Simulation summary

- cubic CaMn₃Sn₄O₁₂ in Im-3: r2SCAN+U shifted to the HSE06 gap α at 589 nm (direct transitions only) 0.26 per μm, theoretical maximum power conversion efficiency of a 0.5 μm thick solar cell from direct absorption 9.8 %
- monoclinic Na₃Ba₂PaSe₆ in C2/m: r2SCAN+rVV10 Bader volume averaged over Na sites 10.4 Å3, Bader volume averaged over Ba sites 27.5 Å3, Bader volume averaged over Pa sites 20.2 Å3, Bader volume averaged over Se sites 41.4 Å3
- cubic LaAl₃Sn₂O₈ in Pn-3m, element: O: HSE06, with a core hole and no reference site-averaged oxygen 1s XPS binding energy by the HSE06 core-hole method 527.50 eV
- monoclinic BaTa₂N₄ in Cc, n-type conduction: r2SCAN + spin-orbit coupling Seebeck coefficient at 300 K and a carrier concentration of 1e+18 cm⁻³ -629 μV/K, Seebeck coefficient at 300 K and a carrier concentration of 1e+19 cm⁻³ -432 μV/K, Seebeck coefficient at 300 K and a carrier concentration of 1e+20 cm⁻³ -246 μV/K, Seebeck coefficient at 300 K and a carrier concentration of 1e+21 cm⁻³ -105 μV/K
- monoclinic Na₂CrH₂F₈ in C2/m: r2SCAN+U rms vibrational amplitude of sodium along a single axis at T = 298 K 0.132 angstrom, rms vibrational amplitude of chromium along a single axis at T = 298 K 0.095 angstrom, rms vibrational amplitude of hydrogen along a single axis at T = 298 K 0.169 angstrom, rms vibrational amplitude of fluorine along a single axis at T = 298 K 0.132 angstrom
- orthorhombic Rb₂CuCl₃ in Pnma, n-type conduction: HSE06 + spin-orbit coupling Seebeck coefficient at 300 K and a carrier concentration of 1e+18 cm⁻³ -380 μV/K, Seebeck coefficient at 300 K and a carrier concentration of 1e+19 cm⁻³ -192 μV/K, Seebeck coefficient at 300 K and a carrier concentration of 1e+20 cm⁻³ -63 μV/K
- orthorhombic Sr₂ZnAsP in Cmc2₁, at 300 K: r2SCAN+rVV10 lattice contribution to the thermal conductivity parallel to a 1.4 W m-1 K-1, b-axis lattice thermal conductivity 0.53 W m-1 K-1, lattice thermal conductivity along [001] 1.0 W m-1 K-1
- Sc2MoC2 in C2/c: r2SCAN meta-GGA avg. Bader charge (Sc) 1.57 e, avg. Bader charge (Mo) 0.60 e, avg. Bader charge (C) -1.87 e
- monoclinic Hf₃Pd₄As₄ in Pm, n-type conduction: HSE06 + spin-orbit coupling Seebeck coefficient at 900 K and a carrier concentration of 1e+18 cm⁻³ 0 μV/K, Seebeck coefficient at 900 K and a carrier concentration of 1e+19 cm⁻³ -1 μV/K, Seebeck coefficient at 900 K and a carrier concentration of 1e+20 cm⁻³ -8 μV/K, Seebeck coefficient at 900 K and a carrier concentration of 1e+21 cm⁻³ -37 μV/K
- hexagonal La₄Pt₃Te in P6₃/mmc: r2SCAN+rVV10 G-modulus 30 GPa, tensile modulus 79 GPa
- monoclinic Sr₂TmTaO₆ in P2₁/c: r2SCAN meta-GGA phonon cutoff frequency 815 cm^-1, phonon band centre 299 cm^-1, θD (from mean phonon frequency) 574 K, width of the widest forbidden frequency range between phonon bands 112 cm^-1, zero-point energy 55.6 meV/atom, isochoric specific heat capacity (298 K) 0.328 J/(g K)
- orthorhombic Dy₃SnSe₂ in Immm: r2SCAN+rVV10, Reuss's bound at 300 K bulk modulus in the Reuss approximation at T = 300 K from the r2SCAN meta-GGA 72.2 GPa
- AlGaAs₂(112) [zincblende (110)]/Ge(110) heterointerface, lattice match 2: r2SCAN+rVV10 with HSE06 band edges (remark: not checked against measurements) valence-band edge of the film above that of the substrate -0.93 eV, conduction-band edge of the film above that of the substrate 0.15 eV
- hexagonal Ba₄TiIr₂O₁₂ in P6₃mc: r2SCAN meta-GGA (remark: the magnetic order is undecided) largest atom-resolved magnetic moment 0.99 μ_B, magnetization 0.00 T
- orthorhombic LaZr₃ in Pmm2: LDA (VWN) N(E) within ~0.2 eV of EF 1.321 states/eV per atom, average electron speed at the Fermi level 2.722 10⁵ m/s
- Ti2WReN4 in P-6m2: r2SCAN meta-GGA net magnetic moment μ 0.00 μB per atom
- orthorhombic MoPt₂Ge₂Si in Pmc2₁: r2SCAN meta-GGA elastic stiffness constant C44 59.9 GPa, elastic stiffness constant C55 103 GPa, elastic stiffness constant C66 107 GPa
- Y2AgAuO4 in P-6m2, electrons: HSE06 + spin-orbit coupling maximum S²σ/τ at 300 K for abs(S) ≥ 100 μV/K 4.7 ×10¹⁰ W/(m K² s)
- TiRh3 in Pm-3m, +3% uniaxial strain along [111]: PET-MAD-S 1.6 (machine-learned potential) minimum optical phonon frequency ω_min at the Γ point (imaginary modes negative) 148.5 cm^-1
- hexagonal Sc₃NiPd₂Sn₃ in P-62m, Sn-119 Mossbauer data: r2SCAN meta-GGA Sn IS vs. CaSnO₃ or SnO₂ 1.67 mm/s, quadrupolar splitting for Sn 0.81 mm/s, electric field gradient Vzz at Sn -8.82 ×10²¹ V/m², EFG asymmetry parameter η at the Sn site 0.80
- Ti2W3 in R-3m: DFT (PBEsol) N(E) within ~0.2 eV of EF 1.120 states/eV per atom
- amorphous Fe–Ta–Si–P (69 at.% Fe, 10 at.% Ta, 16 at.% Si and 5 at.% P): r2SCAN meta-GGA (remark: a learned potential made the glass; this method failed its lab check) κ_lat at T = 300 K 0.72 W m-1 K-1
- monoclinic ZrTaO₄ in P2₁/c: HSE06 hybrid DFT calculated bandgap 0.00 eV
- tetragonal MgPt₉Zn₂ in P4/mmm: r2SCAN meta-GGA ΔEf -0.45 eV per atom
- triclinic (O₂)PdF₅ in P1: r2SCAN+rVV10 B0 28 GPa
- orthorhombic IrRh₂Co₂Ni₃ in Fmmm: MACE-MPA-0 (machine-learned potential) average volume per atom 12.5 Å^3/atom
- orthorhombic Sr₂MgCrN₄ in Pmmn, n-type conduction: r2SCAN + spin-orbit coupling (remark: The undoped crystal's own electrons and holes change the coefficient by 10 μV/K or more up to 10¹⁸ per cm³ at 900 K, and the second set's often at heavier doping and lower temperature too. Those values hang on the gap, and on giving electrons and holes the same relaxation time. r2SCAN usually makes a gap too narrow. HSE06 gives these bands a gap of 1.97 eV) Seebeck coefficient at 300 K and a carrier concentration of 1e+18 cm⁻³ -580 μV/K, Seebeck coefficient at 300 K and a carrier concentration of 1e+19 cm⁻³ -383 μV/K, Seebeck coefficient at 300 K and a carrier concentration of 1e+20 cm⁻³ -192 μV/K, Seebeck coefficient at 300 K and a carrier concentration of 1e+21 cm⁻³ -45 μV/K
- rhombohedral K₃ReTeO₈ in R3m: r2SCAN meta-GGA hole eff. mass (ab plane) 2.5 mₑ
- tetragonal MoRu₄Al₃ in P4/mmm: r2SCAN meta-GGA N(E) within ~0.2 eV of EF 0.340 states/eV per atom
- monoclinic ScTi₂S₄ in C2/m: r2SCAN meta-GGA plasma energy 2.03 eV, rms band velocity at the Fermi level 2.58 ×10⁵ m/s, ρ0λ product 32.9 ×10⁻¹⁶ Ω m², lowest Drude plasma frequency 1.38 eV, maximum plasma frequency 2.40 eV, ρ0λ along the best axis 24.6 ×10⁻¹⁶ Ω m²
- monoclinic P₄O₃S₆ in P2₁/m: HSE06 hybrid DFT calculated min. direct gap 4.13 eV
- TiAuAl in F-43m, temperature: 300, bands: hse06, carriers: holes, doping: 19: r2SCAN's bands fitted to HSE06's (with spin-orbit coupling) Eg of the adopted band structure in HSE06 with spin-orbit interaction 1.01 eV